When Cu6AlO8Cl [R-3m] is calculated with r2SCAN, the E above hull is 27 meV/atom, the cohesive energy per atom is 4.30 eV atom⁻¹, the electronic density of states at the Fermi level N(E_F) is 0.10 per eV per atom, the Sommerfeld constant without mass enhancement is 3.7 mJ/(mol K²) and the crystal density is 5.32 g/cc.

When Nb2SeBr3 [No. 12] is calculated with r2SCAN+rVV10, the E above hull is 12 meV/atom, the cohesive energy per atom is 4.52 eV atom⁻¹, the electronic density of states at the Fermi level N(E_F) is 0.11 per eV per atom, the Sommerfeld constant without mass enhancement is 1.56 mJ/(mol K²) and the crystal density is 5.78 g/cc.

When Ti8NiAg3 [No. 123] is calculated with r2SCAN, the E above hull is 0.0 meV/atom, the cohesive energy per atom is 4.33 eV atom⁻¹, the electronic density of states at the Fermi level N(E_F) is 0.55 per eV per atom, the Sommerfeld constant without mass enhancement is 15.6 mJ/(mol K²) and the crystal density is 6.44 g/cc.

We ran r2SCAN on TiTa5C3 [C2/m] and found that its E above hull is 115 meV/atom, its cohesive energy per atom is 8.07 eV atom⁻¹, its electronic density of states at the Fermi level N(E_F) is 0.42 per eV per atom, its Sommerfeld constant without mass enhancement is 8.91 mJ/(mol K²), its crystal density is 13.18 g/cc and its formation energy per atom including spin-orbit coupling is -0.602 eV atom⁻¹.

When VS2 [No. 119] is calculated with r2SCAN, the E above hull is 63 meV/atom, the cohesive energy per atom is 4.51 eV atom⁻¹, the electronic density of states at the Fermi level N(E_F) is 0.37 per eV per atom, the Sommerfeld constant without mass enhancement is 2.64 mJ/(mol K²) and the crystal density is 3.49 g/cc.

We ran r2SCAN on HfCo6Zn6 [Immm] and found that its E above hull is 26 meV/atom, its cohesive energy per atom is 3.45 eV atom⁻¹, its electronic density of states at the Fermi level N(E_F) is 0.42 per eV per atom, its Sommerfeld constant without mass enhancement is 12.9 mJ/(mol K²), its crystal density is 9.06 g/cc and its formation energy per atom including spin-orbit coupling is -0.097 eV atom⁻¹.

When Sr2Cu3In [No. 69] is calculated with r2SCAN, the E above hull is 114 meV/atom, the cohesive energy per atom is 3.06 eV atom⁻¹, the electronic density of states at the Fermi level N(E_F) is 0.58 per eV per atom, the Sommerfeld constant without mass enhancement is 8.16 mJ/(mol K²) and the crystal density is 5.33 g/cc.

When Ca2Au3Ga4Sn [No. 115] is calculated with r2SCAN, the E above hull is 24 meV/atom, the cohesive energy per atom is 3.45 eV atom⁻¹, the electronic density of states at the Fermi level N(E_F) is 0.34 per eV per atom, the Sommerfeld constant without mass enhancement is 8.0 mJ/(mol K²), the crystal density is 8.50 g/cc and the formation energy per atom including spin-orbit coupling is -0.566 eV atom⁻¹.

When Zr3Pt2AuAl3 [No. 189] is calculated with r2SCAN, the E above hull is 47 meV/atom, the cohesive energy per atom is 5.70 eV atom⁻¹, the electronic density of states at the Fermi level N(E_F) is 0.45 per eV per atom, the Sommerfeld constant without mass enhancement is 9.45 mJ/(mol K²), the crystal density is 9.63 g/cc and the formation energy per atom including spin-orbit coupling is -0.986 eV atom⁻¹.

When YAlC [No. 63] is calculated with r2SCAN+rVV10, the E above hull is 4 meV/atom, the cohesive energy per atom is 5.79 eV atom⁻¹, the electronic density of states at the Fermi level N(E_F) is 0.12 per eV per atom, the Sommerfeld constant without mass enhancement is 0.87 mJ/(mol K²) and the crystal density is 4.35 g/cc.

When La5Pt2Sn [No. 140] is calculated with r2SCAN, the E above hull is 10 meV/atom, the cohesive energy per atom is 5.23 eV atom⁻¹, the electronic density of states at the Fermi level N(E_F) is 0.83 per eV per atom, the Sommerfeld constant without mass enhancement is 15.60 mJ/(mol K²), the crystal density is 8.33 g/cc and the formation energy per atom including spin-orbit coupling is -0.944 eV atom⁻¹.

When In3Ga12Sn [No. 123] is calculated with r2SCAN, the E above hull is 149 meV/atom, the cohesive energy per atom is 2.63 eV atom⁻¹, the electronic density of states at the Fermi level N(E_F) is 0.40 per eV per atom, the Sommerfeld constant without mass enhancement is 15.0 mJ/(mol K²), the crystal density is 6.59 g/cc and the formation energy per atom including spin-orbit coupling is 0.150 eV atom⁻¹.

We ran r2SCAN on Ba2Pd3AuGe4 [P-4m2] and found that its E above hull is 46 meV/atom, its cohesive energy per atom is 4.16 eV atom⁻¹, its electronic density of states at the Fermi level N(E_F) is 0.50 per eV per atom, its Sommerfeld constant without mass enhancement is 11.7 mJ/(mol K²), its crystal density is 8.36 g/cc and its formation energy per atom including spin-orbit coupling is -0.629 eV atom⁻¹.

When MgRh2Te [No. 123] is calculated with r2SCAN, the E above hull is 168 meV/atom, the cohesive energy per atom is 4.08 eV atom⁻¹, the electronic density of states at the Fermi level N(E_F) is 0.66 per eV per atom, the Sommerfeld constant without mass enhancement is 6.20 mJ/(mol K²), the crystal density is 9.20 g/cc and the formation energy per atom including spin-orbit coupling is -0.350 eV atom⁻¹.

When NaCuTe2Se4 [No. 121] is calculated with r2SCAN+rVV10, the E above hull is 88 meV/atom, the cohesive energy per atom is 2.89 eV atom⁻¹, the electronic density of states at the Fermi level N(E_F) is 0.32 per eV per atom, the Sommerfeld constant without mass enhancement is 6.00 mJ/(mol K²), the crystal density is 5.21 g/cc and the formation energy per atom including spin-orbit coupling is -0.254 eV atom⁻¹.

When YFe2B6 [No. 71] is calculated with r2SCAN, the E above hull is 34 meV/atom, the cohesive energy per atom is 6.07 eV atom⁻¹, the electronic density of states at the Fermi level N(E_F) is 0.23 per eV per atom, the Sommerfeld constant without mass enhancement is 4.86 mJ/(mol K²) and the crystal density is 5.50 g/cc.

When LaAgAuIn [No. 216] is calculated with r2SCAN, the E above hull is 61 meV/atom, the cohesive energy per atom is 3.74 eV atom⁻¹, the electronic density of states at the Fermi level N(E_F) is 0.37 per eV per atom, the Sommerfeld constant without mass enhancement is 3.44 mJ/(mol K²), the crystal density is 9.97 g/cc and the formation energy per atom including spin-orbit coupling is -0.591 eV atom⁻¹.

We ran r2SCAN on PdPt7Cu4 [No. 164] and found that its E above hull is 19 meV/atom, its cohesive energy per atom is 5.08 eV atom⁻¹, its electronic density of states at the Fermi level N(E_F) is 0.92 per eV per atom, its Sommerfeld constant without mass enhancement is 26.2 mJ/(mol K²), its crystal density is 16.87 g/cc and its formation energy per atom including spin-orbit coupling is -0.123 eV atom⁻¹.

We ran r2SCAN on Mg2VRh3 [No. 123] and found that its E above hull is 39 meV/atom, its cohesive energy per atom is 4.58 eV atom⁻¹, its electronic density of states at the Fermi level N(E_F) is 0.64 per eV per atom, its Sommerfeld constant without mass enhancement is 9.06 mJ/(mol K²) and its crystal density is 7.90 g/cc.

We ran r2SCAN on Ba4AgInO [Cmcm] and found that its E above hull is 98 meV/atom, its cohesive energy per atom is 3.30 eV atom⁻¹, its electronic density of states at the Fermi level N(E_F) is 0.79 per eV per atom, its Sommerfeld constant without mass enhancement is 13.02 mJ/(mol K²) and its crystal density is 5.02 g/cc.

We ran r2SCAN on W3CoB3 [No. 63] and found that its E above hull is 0.0 meV/atom, its cohesive energy per atom is 7.17 eV atom⁻¹, its electronic density of states at the Fermi level N(E_F) is 0.38 per eV per atom, its Sommerfeld constant without mass enhancement is 6.30 mJ/(mol K²), its crystal density is 14.94 g/cc and its formation energy per atom including spin-orbit coupling is -0.409 eV atom⁻¹.

We ran r2SCAN on Mg14ZrBi [P-6m2] and found that its E above hull is 75 meV/atom, its cohesive energy per atom is 2.00 eV atom⁻¹, its electronic density of states at the Fermi level N(E_F) is 0.46 per eV per atom, its Sommerfeld constant without mass enhancement is 17.4 mJ/(mol K²), its crystal density is 2.90 g/cc and its formation energy per atom including spin-orbit coupling is -0.003 eV atom⁻¹.

We ran r2SCAN on ScZrCoPt [F-43m] and found that its E above hull is 70 meV/atom, its cohesive energy per atom is 5.78 eV atom⁻¹, its electronic density of states at the Fermi level N(E_F) is 0.57 per eV per atom, its Sommerfeld constant without mass enhancement is 5.36 mJ/(mol K²), its crystal density is 9.33 g/cc and its formation energy per atom including spin-orbit coupling is -0.748 eV atom⁻¹.

We ran r2SCAN on Ag3InGa3 [P63/mmc] and found that its E above hull is 114 meV/atom, its cohesive energy per atom is 2.71 eV atom⁻¹, its electronic density of states at the Fermi level N(E_F) is 0.39 per eV per atom, its Sommerfeld constant without mass enhancement is 6.44 mJ/(mol K²) and its crystal density is 7.83 g/cc.